{"compound": "Cu1 O8 W2 Yb1", "space_group": "P2/c, no. 13", "method": "r²SCAN", "bare intraband plasma frequency ħω_p [eV]": 0.50, "lowest bare plasma energy over all polarisations [eV]": 0.32, "first (lowest) plasmon energy [eV]": 0.40, "width of the transparent region above the plasmon frequency [eV]": 0.16, "solar absorptance at zero transmittance [%]": 81, "daylight transmission at 10 nm thickness [%]": 77}
{"compound": "B-ditantalum pentoxide", "space_group": "C2/c, no. 15", "method": "HSE06", "ε_inf": 4.75, "n": 2.18, "optical anisotropy Δn": 0.166, "below-gap reflectance": 0.138, "αe [Å³ per formula unit]": 11.1, "measured": "Ta2O5 (phase not stated): electronic permittivity 4.84 (from refractive index squared), refractive index 2.24 (single crystal, at 514.5 nm)"}
{"compound": "Ga1 Mg1 Y1", "space_group": "P-62m, no. 189", "system": "positive charge carriers (holes)", "method": "r²SCAN + SOC", "remark": "The undoped crystal's own electrons and holes change the coefficient by 10 μV/K or more up to 10²⁰ per cm³ at 300 K, up to 10²¹ at 600 K and up to 10²¹ at 900 K, and the second set's often at heavier doping and lower temperature too. Those values, of which some even have their sign reversed, hang on the overlap, and on giving electrons and holes the same relaxation time. r2SCAN can close a real gap. HSE06 gives these bands no gap", "maximum power factor per unit relaxation time (PF/τ) at room temperature [×10¹⁰ W/(m K² s)]": 3.2, "maximum power factor per unit relaxation time (PF/τ) at 600 K [×10¹⁰ W/(m K² s)]": 10, "maximum power factor per unit relaxation time (PF/τ) at 900 K [×10¹⁰ W/(m K² s)]": 12}
{"compound": "Ag1 Ba1 Sb1", "space_group": "P6_3/mmc, no. 194", "system": "self-trapped electron polaron", "method": "r²SCAN+rVV10", "remark": "no self-trapped carrier was found", "E_trap [eV]": 0.00}